Computed values

We ran r2SCAN+rVV10 on a fcc Cu (110)/cubic SrO (100) junction, coincidence cell 2 and found that its shortest distance across is 2.09 Å and its interface dipole is 3.11 eV.
We ran r2SCAN+rVV10 on Immm Ti3B4(001) on I4/mcm AgAuF4(101) and found that its shortest distance across is 1.94 Å and its interface dipole is -3.10 eV.
When a cubic C (110)/cubic Rb3AuO (110) junction is calculated with r2SCAN+rVV10, the shortest distance across is 2.95 Å.
We ran r2SCAN+rVV10 on R-3m Bi3Se4(0001) on R-3c Al2O3(0001) and found that its shortest distance across is 2.59 Å and its interface dipole is -1.21 eV.
We ran r2SCAN+rVV10 on a stannite Cu2CdGeTe4 (001)/cubic Si (100) junction and found that its shortest distance across is 2.26 Å and its interface dipole is 0.04 eV.
We ran r2SCAN+rVV10 on a tetragonal TaAs (001)/tetragonal NbAs (001) junction, coincidence cell 2 and found that its shortest distance across is 2.76 Å.
We ran r2SCAN+rVV10 on a bcc Ra (110)/γ-AgI (110) junction and found that its shortest distance across is 3.26 Å and its interface dipole is -2.18 eV.
We ran r2SCAN+rVV10 on a rock-salt ErAs (100)/cubic CaS (100) junction and found that its shortest distance across is 2.83 Å and its interface dipole is 1.22 eV.
When a hexagonal GaN (10-10)/SiC (111)B [F-43m] junction is calculated with r2SCAN+rVV10, the shortest distance across is 1.61 Å.
When a fcc Cu (111)/xenotime TbPO4 (100) junction is calculated with r2SCAN+rVV10, the shortest distance across is 2.02 Å and the interface dipole is 0.39 eV.
When a rutile RuO2 (101)/orthorhombic TlF (001) junction, coincidence cell 2 is calculated with r2SCAN+rVV10, the shortest distance across is 2.07 Å and the interface dipole is 0.971 eV.
When Fd-3m LaMg2(100) on F-43m AlP(100) is calculated with r2SCAN+rVV10, the shortest distance across is 2.56 Å.